Simulation summary

[WC] TiV2C2 (#71): unit-cell volume = 109.4 Å³, number of atoms in the cell = 10
[DFT (r2SCAN)] Mg2ZrO4 (R-3m): conventional cell volume (hexagonal axes) = 236.5 Å³, number of formula units Z = 3
[HSE12] Ta4CuPtAl4 (#38): unit-cell volume = 315.1 Å³, number of atoms in the cell = 20
[DFT (r2SCAN)] Ga3Al2P2Bi3 (#160): unit-cell volume (hexagonal axes) = 807.9 Å³, number of atoms in the cell = 30
[DFT (r2SCAN)] LiSr2Tl3 (#8): volume of the unit cell = 361.0 Å³, number of atoms in the cell = 12
[DFT (PBEsol)] Ir2Ta (Pnma): cell volume = 181.1 Å³, number of formula units Z = 4, volume per atom = 15.09 Å³
[DFT (PBEsol)] Fe3CoNi (#160) (remark: not the ground state): cell volume V (hexagonal axes, 15 atoms) = 159.4 Å³
[DFT (PBEsol)] Ag2GaAlO4 (I-4): unit-cell volume = 207.3 Å³, number of formula units Z = 2, volume per atom = 12.96 Å³